## Ag2CuVTe4 [P-42m]
GW (G0W0@r²SCAN) results
calculated least direct gap: 1.30 eV
quasiparticle weight at valence top: 0.74
quasiparticle weight at conduction bottom: 0.65
calculated band gap with spin-orbit coupling: 1.04 eV
calculated least direct gap with spin-orbit coupling: 1.30 eV

## Rb2Ce2PuS6 [C2/m, #12]
HSE06 hybrid DFT results
calculated least direct gap: 0.88 eV

## LiSrN [P42/mmc, #131]
HSE06 hybrid DFT results
calculated least direct gap: 1.76 eV

## Ag3VO4 [P-43n]
HSE06 hybrid DFT results
calculated least direct gap: 2.30 eV
calculated band gap with spin-orbit coupling: 2.08 eV